Within r2SCAN+rVV10, LaAgTeS in R-3m is found to have an electron effective mass for density of states calculations of 2.8 mₑ, a N_c at 300 K of 1.2e+20 per cm³, an energy separation to the next conduction band of 0.51 eV, an effective mass of a hole (m*_h) of 1.2 mₑ, a hole density-of-states effective mass of 2.9 mₑ and an effective density of states in the valence band at 300 K of 1.2e+20 per cm³.
KPbFe2Cl8 in P1 was studied in r2SCAN+U+rVV10, where its electron effective mass for density of states calculations equals 25 mₑ, its N_c at 300 K equals 3.1e+21 per cm³, its ΔE to next CB (same spin) equals 0.04 eV, its hole density-of-states effective mass equals 16 mₑ, its effective density of states in the valence band at 300 K equals 1.6e+21 per cm³ and its energy offset ΔE to the next same-spin valence band equals 0.84 eV.
Within r2SCAN+rVV10, C18H28Br2 in P-1 is found to have an electron effective mass for density of states calculations of 4.5 mₑ, a N_c at 300 K of 2.4e+20 per cm³, an energy separation to the next conduction band of 0.22 eV, an effective mass of a hole (m*_h) of 12 mₑ, a hole density-of-states effective mass of 10 mₑ and an effective density of states in the valence band at 300 K of 8.3e+20 per cm³.
CdGa2TeSe3 in P1 was studied in r2SCAN+rVV10, where its electron effective mass for density of states calculations equals 0.17 mₑ, its N_c at 300 K equals 1.7e+18 per cm³, its energy separation to the next conduction band equals 1.07 eV, its effective mass of a hole (m*_h) equals 0.62 mₑ, its hole density-of-states effective mass equals 1.1 mₑ and its effective density of states in the valence band at 300 K equals 2.8e+19 per cm³.
Within r2SCAN, SrZnOS in Pnma is found to have an electron effective mass for density of states calculations of 0.30 mₑ, a N_c at 300 K of 4.1e+18 per cm³, an energy separation to the next conduction band of 0.83 eV, an effective mass of a hole (m*_h) of 1.3 mₑ, a hole density-of-states effective mass of 1.9 mₑ and an effective density of states in the valence band at 300 K of 6.5e+19 per cm³.
Within r2SCAN+rVV10, C12H16N2O5 in P-1 is found to have an electron effective mass for density of states calculations of 4.8 mₑ, a N_c at 300 K of 2.6e+20 per cm³, an energy separation to the next conduction band of 0.00 eV, an effective mass of a hole (m*_h) of 30 mₑ, a hole density-of-states effective mass of 13 mₑ and an effective density of states in the valence band at 300 K of 1.2e+21 per cm³.
Gd3Y13O24 in P1 was studied in r2SCAN, where its electron effective mass for density of states calculations equals 0.47 mₑ, its N_c at 300 K equals 8e+18 per cm³, its ΔE to next CB (same spin) equals 0.44 eV, its energy separation to the opposite-spin conduction band minimum equals 0.03 eV, its effective mass of a hole (m*_h) equals 6.9 mₑ and its hole density-of-states effective mass equals 6.4 mₑ.
Within r2SCAN+rVV10, Ba3Sn4P6 in P21/m is found to have an electron effective mass for density of states calculations of 0.89 mₑ, a N_c at 300 K of 2.1e+19 per cm³, an energy separation to the next conduction band of 0.16 eV, an effective mass of a hole (m*_h) of 0.84 mₑ, a hole density-of-states effective mass of 1.2 mₑ and an effective density of states in the valence band at 300 K of 3.3e+19 per cm³.
Within r2SCAN+rVV10, Cd2PbSb2 in P-3m1 is found to have an electron effective mass for density of states calculations of 0.42 mₑ, a N_c at 300 K of 6.8e+18 per cm³, an energy separation to the next conduction band of 1.04 eV, an effective mass of a hole (m*_h) of 0.25 mₑ, a hole density-of-states effective mass of 2.1 mₑ and an effective density of states in the valence band at 300 K of 7.9e+19 per cm³.
CsNa2CeI6 in R3 was studied in r2SCAN+U, where its electron effective mass for density of states calculations equals 30 mₑ, its N_c at 300 K equals 4e+21 per cm³, its ΔE to next CB (same spin) equals 0.00 eV, its energy separation to the opposite-spin conduction band minimum equals 0.89 eV, its hole density-of-states effective mass equals 19 mₑ and its effective density of states in the valence band at 300 K equals 2e+21 per cm³.
C16H10F4I2N6O2 in P-1 was studied in r2SCAN+rVV10, where its electron effective mass for density of states calculations equals 4.8 mₑ, its N_c at 300 K equals 2.6e+20 per cm³, its energy separation to the next conduction band equals 0.07 eV, its effective mass of a hole (m*_h) equals 4.0 mₑ, its hole density-of-states effective mass equals 4.4 mₑ and its effective density of states in the valence band at 300 K equals 2.3e+20 per cm³.
Within r2SCAN+rVV10, C8H8N4S in P-1 is found to have an electron effective mass for density of states calculations of 6.1 mₑ, a N_c at 300 K of 3.8e+20 per cm³, an energy separation to the next conduction band of 0.27 eV, an effective mass of a hole (m*_h) of 3.4 mₑ, a hole density-of-states effective mass of 3.6 mₑ and an effective density of states in the valence band at 300 K of 1.7e+20 per cm³.
AgB3O5 in Pna21 was studied in r2SCAN, where its electron effective mass for density of states calculations equals 0.71 mₑ, its N_c at 300 K equals 1.5e+19 per cm³, its energy separation to the next conduction band equals 0.93 eV, its effective mass of a hole (m*_h) equals 3.7 mₑ, its hole density-of-states effective mass equals 3.9 mₑ and its effective density of states in the valence band at 300 K equals 1.9e+20 per cm³.
Cs2NaCo(CN)6 in P21/c was studied in r2SCAN, where its electron effective mass for density of states calculations equals 20 mₑ, its N_c at 300 K equals 2.2e+21 per cm³, its energy separation to the next conduction band equals 0.00 eV, its effective mass of a hole (m*_h) equals 17 mₑ, its hole density-of-states effective mass equals 17 mₑ and its effective density of states in the valence band at 300 K equals 1.8e+21 per cm³.
PSe in C2/m was studied in r2SCAN+rVV10, where its electron effective mass for density of states calculations equals 0.70 mₑ, its N_c at 300 K equals 1.5e+19 per cm³, its energy separation to the next conduction band equals 0.43 eV, its effective mass of a hole (m*_h) equals 0.74 mₑ, its hole density-of-states effective mass equals 1.3 mₑ and its effective density of states in the valence band at 300 K equals 3.6e+19 per cm³.
Within r2SCAN, LaCrO4Cl in C2/m is found to have an electron effective mass for density of states calculations of 3.5 mₑ, a N_c at 300 K of 1.6e+20 per cm³, an energy separation to the next conduction band of 0.04 eV, an effective mass of a hole (m*_h) of 1.9 mₑ, a hole density-of-states effective mass of 10 mₑ and an effective density of states in the valence band at 300 K of 8.1e+20 per cm³.
Within r2SCAN+U, Ba2Mn2O5 in Pbam is found to have an electron effective mass for density of states calculations of 3.5 mₑ, a N_c at 300 K of 1.6e+20 per cm³, a ΔE to next CB (same spin) of 0.00 eV, an effective mass of a hole (m*_h) of 3.2 mₑ, a hole density-of-states effective mass of 4.6 mₑ and an effective density of states in the valence band at 300 K of 2.5e+20 per cm³.
BaCoCm2O5 in Immm was studied in r2SCAN+U, where its electron effective mass for density of states calculations equals 0.93 mₑ, its N_c at 300 K equals 2.3e+19 per cm³, its ΔE to next CB (same spin) equals 0.62 eV, its effective mass of a hole (m*_h) equals 6.7 mₑ, its hole density-of-states effective mass equals 11 mₑ and its effective density of states in the valence band at 300 K equals 8.8e+20 per cm³.
Within r2SCAN+rVV10, La6PdCl11 in C2/m is found to have an electron effective mass for density of states calculations of 2.5 mₑ, a N_c at 300 K of 1e+20 per cm³, a ΔE to next CB (same spin) of 0.16 eV, an energy separation to the opposite-spin conduction band minimum of 0.14 eV, an effective mass of a hole (m*_h) of 2.3 mₑ and a hole density-of-states effective mass of 3.2 mₑ.
Within r2SCAN+U, Ni(VO)2(PO4)2 in P21/c is found to have an electron effective mass for density of states calculations of 12 mₑ, a N_c at 300 K of 1.1e+21 per cm³, a ΔE to next CB (same spin) of 0.00 eV, a hole density-of-states effective mass of 21 mₑ, an effective density of states in the valence band at 300 K of 2.4e+21 per cm³ and an energy offset ΔE to the next same-spin valence band of 0.00 eV.
Within r2SCAN, La4O4S3 in Amm2 is found to have an electron effective mass for density of states calculations of 0.94 mₑ, a N_c at 300 K of 2.3e+19 per cm³, an energy separation to the next conduction band of 0.57 eV, an effective mass of a hole (m*_h) of 1.8 mₑ, a hole density-of-states effective mass of 2.4 mₑ and an effective density of states in the valence band at 300 K of 9.5e+19 per cm³.
Ag2HP3O9 in P-1 was studied in r2SCAN, where its electron effective mass for density of states calculations equals 0.64 mₑ, its N_c at 300 K equals 1.3e+19 per cm³, its energy separation to the next conduction band equals 2.43 eV, its effective mass of a hole (m*_h) equals 21 mₑ, its hole density-of-states effective mass equals 13 mₑ and its effective density of states in the valence band at 300 K equals 1.2e+21 per cm³.
BiSbSe3 in Pnma was studied in r2SCAN+rVV10, where its electron effective mass for density of states calculations equals 0.46 mₑ, its N_c at 300 K equals 7.9e+18 per cm³, its energy separation to the next conduction band equals 0.00 eV, its effective mass of a hole (m*_h) equals 0.85 mₑ, its hole density-of-states effective mass equals 3.1 mₑ and its effective density of states in the valence band at 300 K equals 1.4e+20 per cm³.
Within r2SCAN+rVV10, GaSbS3 in P21/c is found to have an electron effective mass for density of states calculations of 2.3 mₑ, a N_c at 300 K of 8.9e+19 per cm³, an energy separation to the next conduction band of 0.00 eV, an effective mass of a hole (m*_h) of 1.2 mₑ, a hole density-of-states effective mass of 1.8 mₑ and an effective density of states in the valence band at 300 K of 5.9e+19 per cm³.
Rb2PdI3Br in Amm2 was studied in r2SCAN+rVV10, where its electron effective mass for density of states calculations equals 1.0 mₑ, its N_c at 300 K equals 2.6e+19 per cm³, its energy separation to the next conduction band equals 3.80 eV, its effective mass of a hole (m*_h) equals 1.6 mₑ, its hole density-of-states effective mass equals 2.6 mₑ and its effective density of states in the valence band at 300 K equals 1e+20 per cm³.
Tl6PbBr8 in R-3 was studied in r2SCAN+rVV10, where its electron effective mass for density of states calculations equals 2.7 mₑ, its N_c at 300 K equals 1.1e+20 per cm³, its energy separation to the next conduction band equals 0.00 eV, its effective mass of a hole (m*_h) equals 1.5 mₑ, its hole density-of-states effective mass equals 4.9 mₑ and its effective density of states in the valence band at 300 K equals 2.8e+20 per cm³.
Ag2PO4 in P-1 was studied in r2SCAN, where its electron effective mass for density of states calculations equals 3.8 mₑ, its N_c at 300 K equals 1.8e+20 per cm³, its ΔE to next CB (same spin) equals 0.05 eV, its effective mass of a hole (m*_h) equals 3.2 mₑ, its hole density-of-states effective mass equals 7.9 mₑ and its effective density of states in the valence band at 300 K equals 5.6e+20 per cm³.
LaAuSnTe3 in Cmcm was studied in r2SCAN+rVV10, where its electron effective mass for density of states calculations equals 0.85 mₑ, its N_c at 300 K equals 2e+19 per cm³, its energy separation to the next conduction band equals 0.46 eV, its effective mass of a hole (m*_h) equals 0.37 mₑ, its hole density-of-states effective mass equals 0.90 mₑ and its effective density of states in the valence band at 300 K equals 2.1e+19 per cm³.
Within r2SCAN+rVV10, RbSrPSe4 in P21/m is found to have an electron effective mass for density of states calculations of 0.76 mₑ, a N_c at 300 K of 1.7e+19 per cm³, an energy separation to the next conduction band of 0.39 eV, an effective mass of a hole (m*_h) of 1.0 mₑ, a hole density-of-states effective mass of 3.3 mₑ and an effective density of states in the valence band at 300 K of 1.5e+20 per cm³.
C12H22Se2Si2 in P-1 was studied in r2SCAN+rVV10, where its electron effective mass for density of states calculations equals 7.5 mₑ, its N_c at 300 K equals 5.2e+20 per cm³, its energy separation to the next conduction band equals 0.10 eV, its effective mass of a hole (m*_h) equals 6.1 mₑ, its hole density-of-states effective mass equals 7.0 mₑ and its effective density of states in the valence band at 300 K equals 4.7e+20 per cm³.
Within r2SCAN, Li4DyTm3S8 in R-3m is found to have an electron effective mass for density of states calculations of 1.0 mₑ, a N_c at 300 K of 2.7e+19 per cm³, an energy separation to the next conduction band of 0.00 eV, an effective mass of a hole (m*_h) of 0.95 mₑ, a hole density-of-states effective mass of 2.8 mₑ and an effective density of states in the valence band at 300 K of 1.2e+20 per cm³.
Within r2SCAN+rVV10, Y2SiI2 in P-3m1 is found to have an electron effective mass for density of states calculations of 1.1 mₑ, a N_c at 300 K of 3.1e+19 per cm³, an energy separation to the next conduction band of 2.58 eV, an effective mass of a hole (m*_h) of 0.95 mₑ, a hole density-of-states effective mass of 2.0 mₑ and an effective density of states in the valence band at 300 K of 6.9e+19 per cm³.